Calculated properties

GGA-PBEsol run on TaNb2Si2 (space group P4/mbm) finished: E_form = -0.70 eV per atom
r²SCAN run on CsCl-type LaIn (space group Pm-3m) finished: E_form = -0.64 eV per atom
r²SCAN run on Na2Au (space group I4/mcm) finished: E_form = -0.28 eV per atom
r²SCAN run on Zr2NbB6 (space group P6/mmm) finished: E_form = -0.96 eV per atom
r2SCAN+rVV10 run on trigonal ordered Cs0.5Na0.5AlI4 (space group P-3) finished: E_form = -1.10 eV per atom
r²SCAN run on tetragonal Pd4AuGaP (space group P4/mmm) finished: E_form = -0.48 eV per atom
r2SCAN+rVV10 run on Ag2Mg5Cd3I18 (space group P321) finished: E_form = -0.91 eV per atom
GGA-PBEsol run on SbAlF6 (space group R-3) finished: E_form = -2.87 eV per atom
r²SCAN run on tetragonal ordered Hf0.5Zr0.5TiSb (space group I4mm) finished: E_form = -0.66 eV per atom
r²SCAN run on tetragonal TiFe2Al5 (space group I4/mmm) finished: E_form = -0.32 eV per atom
r²SCAN run on orthorhombic HgBe2Se3 (space group Fdd2), no spin finished: E_form = -0.66 eV per atom
r²SCAN run on K2Ca2(SO4)3 (space group P213) finished: E_form = -2.25 eV per atom
r²SCAN run on BeCN2 (space group R-3m) finished: E_form = -0.23 eV per atom
r²SCAN run on tetragonal Ba5Pt2In (space group I4/mcm) finished: E_form = -0.67 eV per atom
r²SCAN run on tetragonal CeIrIn5 (space group P4/mmm) finished: E_form = -0.52 eV per atom
r²SCAN run on cubic LaFe4Sb12 (space group Im-3) finished: E_form = -0.14 eV per atom